CsTiSe3 (No. 2); r2SCAN+rVV10; minimum titanium–selenium bond distance d_min 2.40 Å; dNN(Se–Se) 2.43 Å; minimum cesium–selenium bond distance d_min 3.59 Å
Cs2PbF8 (C2/m); r2SCAN meta-GGA; dNN(F–F) 1.40 Å; minimum lead–fluorine bond distance d_min 2.08 Å; minimum cesium–fluorine bond distance d_min 2.90 Å
ZrMnSb2 (P-3m1); r2SCAN meta-GGA; minimum manganese–antimony bond distance d_min 2.80 Å; minimum zirconium–antimony bond distance d_min 2.94 Å
K2Np3O8(SeO3)2 (No. 2); r2SCAN meta-GGA; minimum selenium–oxygen bond distance d_min 1.70 Å; minimum neptunium–oxygen bond distance d_min 1.78 Å; minimum potassium–oxygen bond distance d_min 2.75 Å